## Cd2 Ge1 Pb1 Rb4 in Amm2, No. 38
r²SCAN results
effective mass of holes in the b direction: 0.74 mₑ
hole effective mass along the a axis: 1.3 mₑ
m*h,∥c: 3.4 mₑ

## Ga3 Ir2 Pd1 in P4/mmm, No. 123
r²SCAN results
CIELAB lightness L*: 76
a* coordinate in CIELAB color space: 3
b* coordinate in CIELAB colour space: 9
C*ab: 9

## Au1 C1 Ta1 Ti2 in P4/mmm, No. 123
r²SCAN results
shortest Ti–C bond length: 2.08 angstrom
shortest Ta–C bond length: 2.13 angstrom
shortest Ta–Au bond length: 2.95 angstrom

## Co2 In1 Ti2 in P4/mbm, No. 127
vdW-DF-cx results
average DOS within approximately ±0.2 eV of the Fermi level: 0.816 states/eV per atom

## Cu4 Si6 Ti3 in I4/mmm, No. 139
r²SCAN results
main component Vzz of the EFG tensor at Cu: 1.02 ×10²¹ V/m²
ηQ(Cu): 0.39
modulus of the copper nuclear quadrupole coupling e²Qq/h: 5.41 MHz
highest Cu NQR frequency: 2.77 MHz

## Br2 Ca3 O4 Si1 in P-1, No. 2
r²SCAN results
hull distance: 17 meV/atom
cohesive energy: 5.51 eV atom⁻¹
D_calc: 3.45 g cm⁻³

## Br1 Cl1 I1 La1 in Pm, No. 6, 1/1 superlattice
GGA-PBEsol results
remark: doubtful
conduction-band effective mass: 3.17 mₑ

## InGa2PSb2 in Cm
GGA-PBEsol results
calculated E_gap: 0.00 eV

## Co1 Cu1 N1 Ni2 in P4/mmm, No. 123
r²SCAN results
CIELAB lightness L*: 71
a* coordinate in CIELAB color space: 2
b* coordinate in CIELAB colour space: 11
C*ab: 12

## La3Si2 in P4/mbm
SCAN results
E_f: -0.68 eV atom⁻¹

## Ir6 Sn1 Zn5 in Immm, No. 71
r²SCAN results
volume per atom: 14.1 Å^3/atom

## Cl6 K1 Na1 Th1 in P-31c, No. 163
HSE results
calculated minimum vertical gap between the valence and conduction bands: 6.76 eV
calculated band gap with SOC: 6.70 eV
calculated smallest direct gap including spin–orbit coupling (SOC): 6.70 eV

## Ca1 Ga4 Pt2 Sc1 in Amm2, No. 38
r²SCAN results
C44: 35.1 GPa
C55: 58.3 GPa
C66: 76.8 GPa

## Be1 Cd1 Se2 in I-42d, No. 122
HSE results
calculated E_gap: 2.77 eV

## RbBrCl6 in C2/m
r²SCAN+rVV10 results
average net Bader charge per Rb atom: 0.88 e
average net Bader charge per Br atom: 0.23 e
average net Bader charge per Cl atom: -0.18 e

## Ti3Zn5 in Cmmm
r²SCAN results
orbital-resolved DOS at EF for Ti 3d (eV⁻¹ per Ti atom): 1.10
orbital-resolved DOS at EF for Zn 3d (eV⁻¹ per Zn atom): 0.015